Calculated properties

InI (space group Fm-3m) by DFT (r2SCAN) → total magnetic moment per formula unit 0.00 μB
tetragonal FeCo$_2$Ga$_4$ (space group I4/mmm, tetragonal) by DFT (PBEsol) → total magnetic moment per formula unit 0.34 μB
monoclinic FeNiP$_6$ (space group C2/m, monoclinic) by DFT (r2SCAN) → total magnetic moment per formula unit 0.00 μB
rhombohedral Bi$_2$Te$_3$ (space group R$\bar{3}$m, rhombohedral) by optB86b-vdW → total magnetic moment per formula unit 0.00 μB